Compound	Symmetry	Functional	Result
ordered KLu₂Ta₀.₅Nb₀.₅O₆	Cm	SevenNet-l3i5 (machine-learned potential)	highest zone-center phonon frequency of the computed cell 777.7 1/cm
Ga₄B₂N₄AsP	Cm	HSE06	highest zone-center phonon frequency of the computed cell 839.6 1/cm; E_mix (ref. Ga₂BN₂P and Ga₂BN₂As, both Imm2) 1.695 meV/atom
NbNiGa	F4̄3m	r2SCAN	highest zone-center phonon frequency of the computed cell 272.5 1/cm
Y₂CrN₃	C2/m	PBEsol	highest zone-center phonon frequency of the computed cell 687.7 1/cm; largest single-site spin moment (m_max) 2.470 μ_B
MoRu₃	Pm3̄m	SevenNet-0 (machine-learned potential)	highest zone-center phonon frequency of the computed cell 225.6 1/cm
BaSr2Pb3Se5S	P1	HSE06	highest zone-center phonon frequency of the computed cell 187.8 1/cm; E_mix (ref. BaSr₂Pb₃S₆ and BaSr₂Pb₃Se₆, both C2/m) 3.709 meV/atom
AgCd₂GaO₄	Aem2	MACE-MPA-0 (machine-learned potential)	highest zone-center phonon frequency of the computed cell 584.1 1/cm; energy relative to the I4̄2m ordering 31.75 meV/atom